Calculated properties

cubic Rb2CoTe3O12 in P4332, neutral O vacancy (V_O), O-rich growth conditions by r2SCAN+U => formation energy E_f 1.00 eV
Sr2Cu in Pnma by MACE-MPA-0 (machine-learned potential) => bulk modulus 16 GPa
monoclinic ordered AgAlSe0.5S1.5 in C2, H interstitial (H_i) by HSE => trap level Et − Ev (1+/1-) 1.86 eV, trap depth Ec − Et (1+/1-) 1.05 eV
Ca3Zn2Ga in P4/mmm, +1% biaxial strain in the (100) plane by PET-OMAD-S (machine-learned potential) => lowest ω_opt(Γ) (< 0 if imaginary) 82.19 cm⁻¹